Li8Sb3 (Immm) was studied in a learned potential, harmonic, at constant volume, on a structure that the potential relaxed and DFT didn't, where its constant-volume heat capacity C$_V$ at 298 K (MLIP, harmonic approximation) equals 243 J/(mol K). Within a learned potential, harmonic, at constant volume, on a structure that the potential relaxed and DFT didn't, Ce$_4$Ni$_{15}$Al$_5$ (Cmmm) is found to have a constant-volume heat capacity C$_V$ at 298 K (MLIP, harmonic approximation) of 554 J/(mol K). Within a learned potential, harmonic, at constant volume, on a structure that the potential relaxed and DFT didn't, gamma-PdCl$_2$ (P2$_1$/c) is found to have a constant-volume heat capacity C$_V$ at 298 K (MLIP, harmonic approximation) of 67.8 J/(mol K). Experiment gives PdCl2 (phase not stated) a heat capacity of 75.3 J/(mol K) (298.15 K). P$_8$Cl (C2/m) was studied in a learned potential, harmonic, at constant volume, on a structure that the potential relaxed and DFT didn't, where its constant-volume heat capacity C$_V$ at 298 K (MLIP, harmonic approximation) equals 187.2 J/(mol K). Within a learned potential, harmonic, at constant volume, on a structure that the potential relaxed and DFT didn't, MoTeO$_6$ (R$\bar{3}$) is found to have a constant-volume heat capacity C$_V$ at 298 K (MLIP, harmonic approximation) of 144.0 J/(mol K). Within a learned potential, harmonic, at constant volume, on a structure that the potential relaxed and DFT didn't, LaY$_3$I$_2$Cl$_2$O$_{12}$ (P2$_1$2$_1$2) (element: I) is found to have a constant-volume heat capacity C$_V$ at 298 K (MLIP, harmonic approximation) of 380 J/(mol K). Na$_5$C$_2$H$_3$Cl$_5$ (P2/m) was studied in a learned potential, harmonic, at constant volume, on a structure that the potential relaxed and DFT didn't, where its constant-volume heat capacity C$_V$ at 298 K (MLIP, harmonic approximation) equals 268 J/(mol K). ZrOsSn (P$\bar{6}$2m) (element: Sn) was studied in a learned potential, harmonic, at constant volume, on a structure that the potential relaxed and DFT didn't, where its constant-volume heat capacity C$_V$ at 298 K (MLIP, harmonic approximation) equals 71.4 J/(mol K). Within a learned potential, harmonic, at constant volume, on a structure that the potential relaxed and DFT didn't, Cs2AgGaF6 (C2/m) is found to have a constant-volume heat capacity C$_V$ at 298 K (MLIP, harmonic approximation) of 222 J/(mol K). Within a learned potential, harmonic, at constant volume, on a structure that the potential relaxed and DFT didn't, Ba3In2N4 (Pnna) is found to have a constant-volume heat capacity C$_V$ at 298 K (MLIP, harmonic approximation) of 196.2 J/(mol K). Within PET-OMat, harmonic, at constant volume, on a structure that the potential relaxed and DFT didn't, NpOSe (P4/nmm) is found to have a constant-volume heat capacity C$_V$ at 298 K (MLIP, harmonic approximation) of 68.4 J/(mol K). Within a learned potential, harmonic, at constant volume, on a structure that the potential relaxed and DFT didn't, ordered K$_{0.5}$Na$_{0.5}$AlSe$_2$ (I422) (element: Na) is found to have a constant-volume heat capacity C$_V$ at 298 K (MLIP, harmonic approximation) of 92.0 J/(mol K). Within a learned potential, harmonic, at constant volume, on a structure that the potential relaxed and DFT didn't, LaAgOSe (P4/nmm) (element: Ag) is found to have a constant-volume heat capacity C$_V$ at 298 K (MLIP, harmonic approximation) of 91.2 J/(mol K). Within a learned potential, harmonic, at constant volume, on a structure that the potential relaxed and DFT didn't, Li$_2$CdAl$_2$Te$_5$ (C2) is found to have a constant-volume heat capacity C$_V$ at 298 K (MLIP, harmonic approximation) of 228 J/(mol K). Ba3Fe4MoO12 (C2) was studied in PET-OMat, harmonic, at constant volume, on a structure that the potential relaxed and DFT didn't, where its constant-volume heat capacity C$_V$ at 298 K (MLIP, harmonic approximation) equals 402 J/(mol K). Within a learned potential, harmonic, at constant volume, on a structure that the potential relaxed and DFT didn't, LiZr$_2$MoIn$_2$ (P4/mmm) is found to have a constant-volume heat capacity C$_V$ at 298 K (MLIP, harmonic approximation) of 140.4 J/(mol K). Within a learned potential, harmonic, at constant volume, on a structure that the potential relaxed and DFT didn't, Ti$_3$Ni$_3$Sb$_4$ (I$\bar{4}$3d) (element: Sb) is found to have a constant-volume heat capacity C$_V$ at 298 K (MLIP, harmonic approximation) of 234 J/(mol K). GdAlWO$_6$ (P$\bar{3}$1c) was studied in a learned potential, harmonic, at constant volume, on a structure that the potential relaxed and DFT didn't, where its constant-volume heat capacity C$_V$ at 298 K (MLIP, harmonic approximation) equals 162.0 J/(mol K). Within a learned potential, harmonic, at constant volume, on a structure that the potential relaxed and DFT didn't, MoO$_3$ (P2$_1$/m) is found to have a constant-volume heat capacity C$_V$ at 298 K (MLIP, harmonic approximation) of 72.0 J/(mol K). As measured, MoO3 (Pnma) has a heat capacity of 17.92 cal/(mol K) (298 K). YNiPdAl$_3$ (P$\bar{6}$m2) (element: Y) was studied in a learned potential, harmonic, at constant volume, on a structure that the potential relaxed and DFT didn't, where its constant-volume heat capacity C$_V$ at 298 K (MLIP, harmonic approximation) equals 136.2 J/(mol K). Within a learned potential, harmonic, at constant volume, on a structure that the potential relaxed and DFT didn't, KZrBO$_4$ (Pnma) is found to have a constant-volume heat capacity C$_V$ at 298 K (MLIP, harmonic approximation) of 120.4 J/(mol K). Within a learned potential, harmonic, at constant volume, on a structure that the potential relaxed and DFT didn't, MnFe3B (Cmcm) is found to have a constant-volume heat capacity C$_V$ at 298 K (MLIP, harmonic approximation) of 105.5 J/(mol K). Within a learned potential, harmonic, at constant volume, on a structure that the potential relaxed and DFT didn't, Na3VO4 (R3c) is found to have a constant-volume heat capacity C$_V$ at 298 K (MLIP, harmonic approximation) of 158.4 J/(mol K). Experiment gives Na3VO4 (phase not stated) a heat capacity of 164.85 J/(mol K) (298 K). Ba$_2$AuCdPb$_6$ (Amm2) (element: Ba) was studied in a learned potential, harmonic, at constant volume, on a structure that the potential relaxed and DFT didn't, where its constant-volume heat capacity C$_V$ at 298 K (MLIP, harmonic approximation) equals 247 J/(mol K). Within a learned potential, harmonic, at constant volume, on a structure that the potential relaxed and DFT didn't, Zr3Ni3Sb4 (I-43d) (element: Sb) is found to have a constant-volume heat capacity C$_V$ at 298 K (MLIP, harmonic approximation) of 235 J/(mol K). Sr4GeW2O12 (R-3) was studied in a learned potential, harmonic, at constant volume, on a structure that the potential relaxed and DFT didn't, where its constant-volume heat capacity C$_V$ at 298 K (MLIP, harmonic approximation) equals 369 J/(mol K). Zr(SO4)2 (P-3m1) was studied in a learned potential, harmonic, at constant volume, on a structure that the potential relaxed and DFT didn't, where its constant-volume heat capacity C$_V$ at 298 K (MLIP, harmonic approximation) equals 173 J/(mol K). When Zr(SO4)2 (Pnma) is measured, the heat capacity is 172 J/(mol K) (298 K). Within a learned potential, harmonic, at constant volume, on a structure that the potential relaxed and DFT didn't, La6B2N7 (C2/m) is found to have a constant-volume heat capacity C$_V$ at 298 K (MLIP, harmonic approximation) of 292 J/(mol K). Within PET-MAD, harmonic, at constant volume, on a structure that the potential relaxed and DFT didn't, Rb$_2$K$_3$LaCl$_8$ (R$\bar{3}$m) is found to have a constant-volume heat capacity C$_V$ at 298 K (MLIP, harmonic approximation) of 339 J/(mol K). Within a learned potential, harmonic, at constant volume, on a structure that the potential relaxed and DFT didn't, ordered Ba$_{1.5}$Ca$_{0.5}$NdZn$_6$ (Imm2) is found to have a constant-volume heat capacity C$_V$ at 298 K (MLIP, harmonic approximation) of 218.7 J/(mol K). Sc$_2$Se$_3$ (Fddd) was studied in a learned potential, harmonic, at constant volume, on a structure that the potential relaxed and DFT didn't, where its constant-volume heat capacity C$_V$ at 298 K (MLIP, harmonic approximation) equals 117.0 J/(mol K). Within a learned potential, harmonic, at constant volume, on a structure that the potential relaxed and DFT didn't, Cs2RbI3 (C2/m) is found to have a constant-volume heat capacity C$_V$ at 298 K (MLIP, harmonic approximation) of 148.8 J/(mol K).